Simulation summary

At the r²SCAN+rVV10 level, C<sub>6</sub>H<sub>16</sub>Cl<sub>6</sub>HfN<sub>2</sub>S<sub>2</sub> (No. 14) shows an electron DOS effective mass of 4.0 m_e, a N<sub>c</sub> at 300 K of 2e+20 cm⁻³, an energy separation between the two lowest conduction bands of 0.00 eV, a hole effective mass m<sub>h</sub>* of 9.9 m_e, a hole density-of-states effective mass of 9.1 m_e and a valence-band effective DOS at 300 K of 6.9e+20 cm⁻³.
At the r²SCAN level, X2 phase Y<sub>2</sub>SiO<sub>5</sub> shows an electron DOS effective mass of 0.62 m_e, a N<sub>c</sub> at 300 K of 1.2e+19 cm⁻³, an energy separation between the two lowest conduction bands of 0.33 eV, a hole effective mass m<sub>h</sub>* of 4.0 m_e, a hole density-of-states effective mass of 7.3 m_e and a valence-band effective DOS at 300 K of 4.9e+20 cm⁻³.
According to r²SCAN+U+rVV10, Tl<sub>2</sub>MnBr<sub>4</sub>Cl<sub>2</sub> (No. 139) has an electron DOS effective mass of 0.82 m_e, a N<sub>c</sub> at 300 K of 1.9e+19 cm⁻³, an energy distance to the next-lowest conduction band with the same spin orientation of 0.31 eV, a hole effective mass m<sub>h</sub>* of 1.0 m_e, a hole density-of-states effective mass of 2.8 m_e and a valence-band effective DOS at 300 K of 1.2e+20 cm⁻³.
According to r²SCAN+rVV10, C<sub>28</sub>H<sub>30</sub>N<sub>4</sub>O<sub>4</sub> (No. 2) has an electron DOS effective mass of 3.5 m_e, a N<sub>c</sub> at 300 K of 1.6e+20 cm⁻³, an energy separation between the two lowest conduction bands of 0.30 eV, a hole effective mass m<sub>h</sub>* of 4.7 m_e, a hole density-of-states effective mass of 8.9 m_e and a valence-band effective DOS at 300 K of 6.7e+20 cm⁻³.
According to r²SCAN+U, rhombohedral Fe-I boracite (Fe<sub>3</sub>B<sub>7</sub>O<sub>13</sub>I) has an electron DOS effective mass of 14 m_e, a N<sub>c</sub> at 300 K of 1.4e+21 cm⁻³, an energy distance to the next-lowest conduction band with the same spin orientation of 0.00 eV, a hole density-of-states effective mass of 29 m_e, a valence-band effective DOS at 300 K of 3.9e+21 cm⁻³ and an energy offset ΔE to the next same-spin valence band of 0.00 eV.
At the r²SCAN+U level, TlNiInF6 (P312) shows an electron DOS effective mass of 0.40 m_e, a N<sub>c</sub> at 300 K of 6.4e+18 cm⁻³, an energy distance to the next-lowest conduction band with the same spin orientation of 0.63 eV, an energy offset to the CBM of the other spin channel of 0.06 eV, a hole effective mass m<sub>h</sub>* of 1.8 m_e and a hole density-of-states effective mass of 1.7 m_e.
According to r²SCAN+U+rVV10, NH<sub>4</sub>CrF<sub>4</sub> (No. 135) has an electron DOS effective mass of 3.2 m_e, a N<sub>c</sub> at 300 K of 1.4e+20 cm⁻³, an energy distance to the next-lowest conduction band with the same spin orientation of 0.00 eV, a hole density-of-states effective mass of 49 m_e, a valence-band effective DOS at 300 K of 8.6e+21 cm⁻³ and an energy offset ΔE to the next same-spin valence band of 0.00 eV.
According to r²SCAN, BaRh<sub>2</sub>Ge<sub>4</sub>S<sub>6</sub> (No. 61) has an electron DOS effective mass of 1.7 m_e, a N<sub>c</sub> at 300 K of 5.5e+19 cm⁻³, an energy separation between the two lowest conduction bands of 0.00 eV, a hole effective mass m<sub>h</sub>* of 0.68 m_e, a hole density-of-states effective mass of 2.8 m_e and a valence-band effective DOS at 300 K of 1.2e+20 cm⁻³.
At the r²SCAN+U+rVV10 level, Li2HgMnBr6 (R3) shows an electron DOS effective mass of 0.48 m_e, a N<sub>c</sub> at 300 K of 8.4e+18 cm⁻³, an energy distance to the next-lowest conduction band with the same spin orientation of 0.43 eV, a hole effective mass m<sub>h</sub>* of 2.4 m_e, a hole density-of-states effective mass of 3.2 m_e and a valence-band effective DOS at 300 K of 1.4e+20 cm⁻³.
According to r²SCAN+rVV10, La<sub>7</sub>PdCl<sub>12</sub> (No. 2) has an electron DOS effective mass of 2.5 m_e, a N<sub>c</sub> at 300 K of 1e+20 cm⁻³, an energy distance to the next-lowest conduction band with the same spin orientation of 0.00 eV, an energy offset to the CBM of the other spin channel of 0.08 eV, a hole effective mass m<sub>h</sub>* of 2.2 m_e and a hole density-of-states effective mass of 2.4 m_e.
At the r²SCAN+rVV10 level, Rb<sub>2</sub>ZnGeCl<sub>6</sub> (No. 148) shows an electron DOS effective mass of 0.73 m_e, a N<sub>c</sub> at 300 K of 1.6e+19 cm⁻³, an energy separation between the two lowest conduction bands of 2.50 eV, a hole effective mass m<sub>h</sub>* of 0.65 m_e, a hole density-of-states effective mass of 2.2 m_e and a valence-band effective DOS at 300 K of 8.2e+19 cm⁻³.
At the r²SCAN level, Dy<sub>3</sub>SbO<sub>3</sub> (No. 12) shows an electron DOS effective mass of 6.8 m_e, a N<sub>c</sub> at 300 K of 4.4e+20 cm⁻³, an energy separation between the two lowest conduction bands of 0.27 eV, a hole effective mass m<sub>h</sub>* of 0.32 m_e, a hole density-of-states effective mass of 1.4 m_e and a valence-band effective DOS at 300 K of 4e+19 cm⁻³.
At the r²SCAN level, olivine-type Mg<sub>2</sub>SiS<sub>4</sub> shows an electron DOS effective mass of 0.54 m_e, a N<sub>c</sub> at 300 K of 1e+19 cm⁻³, an energy separation between the two lowest conduction bands of 0.56 eV, a hole effective mass m<sub>h</sub>* of 1.1 m_e, a hole density-of-states effective mass of 1.1 m_e and a valence-band effective DOS at 300 K of 3e+19 cm⁻³.
At the r²SCAN+U level, Cs<sub>2</sub>SrV<sub>3</sub>F<sub>12</sub> (No. 12) shows an electron DOS effective mass of 7.5 m_e, a N<sub>c</sub> at 300 K of 5.2e+20 cm⁻³, an energy distance to the next-lowest conduction band with the same spin orientation of 0.00 eV, an energy offset to the CBM of the other spin channel of 1.80 eV, a hole effective mass m<sub>h</sub>* of 8.6 m_e and a hole density-of-states effective mass of 7.1 m_e.
According to r²SCAN+U, Sr<sub>3</sub>LaCo<sub>2</sub>Ta<sub>2</sub>O<sub>12</sub> (No. 6) has an electron DOS effective mass of 15 m_e, a N<sub>c</sub> at 300 K of 1.5e+21 cm⁻³, an energy distance to the next-lowest conduction band with the same spin orientation of 0.00 eV, a hole effective mass m<sub>h</sub>* of 4.6 m_e, a hole density-of-states effective mass of 3.0 m_e and a valence-band effective DOS at 300 K of 1.3e+20 cm⁻³.
At the r²SCAN+U level, Mg<sub>30</sub>NiCoO<sub>32</sub> (No. 123) shows an electron DOS effective mass of 14 m_e, a N<sub>c</sub> at 300 K of 1.3e+21 cm⁻³, an energy distance to the next-lowest conduction band with the same spin orientation of 1.22 eV, an energy offset to the CBM of the other spin channel of 0.44 eV, a hole density-of-states effective mass of 14 m_e and a valence-band effective DOS at 300 K of 1.4e+21 cm⁻³.
At the r²SCAN+rVV10 level, HgC<sub>4</sub>N<sub>2</sub>H<sub>4</sub>Cl<sub>2</sub> (No. 74) shows an electron DOS effective mass of 5.5 m_e, a N<sub>c</sub> at 300 K of 3.2e+20 cm⁻³, an energy separation between the two lowest conduction bands of 0.49 eV, a hole effective mass m<sub>h</sub>* of 1.9 m_e, a hole density-of-states effective mass of 4.8 m_e and a valence-band effective DOS at 300 K of 2.6e+20 cm⁻³.